Mg-Zr-Rh compound Mg3ZrRh3 in Cmmm, no. 65 by r2SCAN meta-GGA -> volume-specific absorption cross-section σ_abs/V of a small sphere in H₂O (400–700 nm) 17 μm²/μm³, volume-specific absorption cross-section σ_abs/V of a small sphere in H₂O (700–1350 nm) 6.3 μm²/μm³
Bi2Ge2Te5 in R3m by r2SCAN+SOC (remark: The undoped crystal's own electrons and holes change the coefficient by 10 μV/K or more up to 10¹⁹ per cm³ at 300 K, up to 10²⁰ at 600 K and up to 10²⁰ at 900 K, and the second set's often at heavier doping and lower temperature too. Those values, of which some even have their sign reversed, hang on the overlap, and on giving electrons and holes the same relaxation time. r2SCAN can close a real gap. HSE06 gives these bands no gap) -> intrinsic σ/τ along the a axis at room temperature 6.6 ×10¹⁸ per Ω m s, intrinsic σ/τ along the a axis at 600 K 11 ×10¹⁸ per Ω m s, intrinsic σ/τ along the a axis at 900 K 15 ×10¹⁸ per Ω m s